We ran PBE+U on Mn₁₂Gd₂As₃P₄ [No. 174] and found that its unit cell volume is 289.0 Å³ and its number of atoms in the cell is 21.
When Ag2Au4Ga3Al3O12 [C2/m] is calculated with HSE06, the unit cell volume is 555.4 Å³ and the number of formula units Z is 2.
When wurtz-stannite CdAg₂GeS₄ is calculated with HSE06+D3, the volume of the unit cell is 355.0 Å³ and the number of formula units Z is 2.
We ran r²SCAN on NbIrNiAl [P42/mmc] and found that its conventional cell volume (8 atoms) is 114.3 Å³.
We ran PBEsol on Sn₃Si₅ [No. 35] and found that its volume of the unit cell is 398.0 Å³ and its number of formula units Z is 2.
When SnZnP₂ [No. 115] is calculated with PBEsol, the cell volume V (Z = 1) is 88.98 Å³.
We ran WC on Au5In [P2/m] and found that its unit cell volume (Z = 1) is 106.1 Å³.
We ran PBEsol on PbZr₃ [No. 194] and found that its volume of the conventional unit cell is 176.4 Å³ and its number of atoms in the cell is 8.
We ran r²SCAN on Ni₃CoS₄ [No. 215] and found that its cell volume (8 atoms) is 131.5 Å³.
When LaSbTe₃ [No. 62] is calculated with r2SCAN+rVV10, the cell volume V is 675.0 Å³, the number of formula units Z is 4 and the volume per atom is 33.75 Å³.
When C₁₀H₈FNO₂S [No. 2] is calculated with rVV10, the unit cell volume (46 atoms) is 469.7 Å³ and the volume per atom is 10.21 Å³.
We ran LAK on NbVMo2 [F-43m] and found that its unit cell volume (16 atoms) is 261.7 Å³.